{"formula": "ScAsSe2S", "sg": "P63/m", "xc": "r2SCAN+rVV10", "volume of the conventional unit cell [Å³]": 783.6, "number of atoms in the cell": 30}
{"formula": "Pb3SnTi2O9", "sg": "Cmmm", "xc": "r2SCAN", "volume of the conventional unit cell [Å³]": 380.1, "number of atoms in the cell": 30}
{"formula": "Hf2ZrTiSe8", "sg": "P2", "xc": "r2SCAN+D3(BJ)", "volume of the conventional unit cell (12 atoms) [Å³]": 292.9}
{"formula": "Ga3AlO6", "sg": "Cm", "xc": "PBEsol", "volume of the conventional unit cell (20 atoms) [Å³]": 204.7}